RhAl3 (Pm-3m, cubic) / DFT (PBEsol) / νH 0.341 / longitudinal acoustic velocity (polycrystalline average) 6.357 km s⁻¹ / vt (polycrystal) 3.123 km s⁻¹ / Debye temperature from elastic constants 431.2 K
Cs2AgAsBr6 (Fm-3m, cubic) / DFT (PBEsol) / νH 0.320 / longitudinal acoustic velocity (polycrystalline average) 3.068 km s⁻¹ / vt (polycrystal) 1.579 km s⁻¹ / Debye temperature from elastic constants 166.6 K
beta-HgS (F-43m, cubic) / DFT (PBEsol) / νH 0.379 / longitudinal acoustic velocity (polycrystalline average) 3.279 km s⁻¹ / vt (polycrystal) 1.447 km s⁻¹ / Debye temperature from elastic constants 165.2 K; vs experiment: HgS (cinnabar, P3121): longitudinal speed of sound = 2.4 km/s, transverse speed of sound = 1.27 km/s; HgS (phase not stated): Debye temperature = 152 K (calorimetric, extrapolated to 0 K)